DFT results

Q: What does DFT (r2SCAN) give for Ti$_4$Ru$_3$Cu (Pmmm)?
A: The stiffness matrix element C$_{11}$ is 367 GPa, the stiffness matrix element C$_{12}$ is 138 GPa, the stiffness matrix element C$_{13}$ is 134 GPa, the stiffness matrix element C$_{22}$ is 321 GPa, the stiffness matrix element C$_{23}$ is 140 GPa and the stiffness matrix element C$_{33}$ is 326 GPa.

Task: estimate the an estimate of the branch point (r2SCAN) result for Zn$_4$BeS$_5$ (I$\bar{4}$m2).
Answer: E$_{BP}$ − E$_{VBM}$ 1.53 eV

Q: What does PET-OMat-S+D3(BJ) (machine-learned potential) give for a sheet of alpha-MgCl2 (R-3m) (1 layer)?
A: The energy of cleavage is 0.2 J/m2.

Q: What does DFT (r2SCAN) give for potassium hexafluoroarsenate (KAsF$_6$) (R$\bar{3}$)?
A: The m$_e$* in the ab plane is 0.94 mₑ and the electron effective mass m$_e$* along the c direction is 0.92 mₑ.

Task: estimate the r2SCAN+U+rVV10 result for CsGeVI$_6$ (C2).
Answer: effective mass of electrons 9.30 mₑ

Task: estimate the r2SCAN+rVV10 result for Fm$\bar{3}$m Co$_2$MnAl(111) with a Fm$\bar{3}$m VN(100) overlayer, fit 2.
Answer: shortest interfacial contact distance 1.82 Å

Q: What does r2SCAN+rVV10 with HSE06 band edges give for $\mathrm{O_{As}}$ in Sr$_3$Si$_2$As$_4$ (C2/c) (crystallographic site 8f, atomic coordinates (0.24, 0.43, 0.25))?
A: The charge-state transition level (0/+) referenced to the VBM is 1.47 eV and the charge-state transition level (0/+) under the CBM is 0.03 eV.

Task: estimate the HSEsol result for W$_2$Nb$_2$GeSi$_7$ (P4mm).
Answer: volume per atom 14 Å³ per atom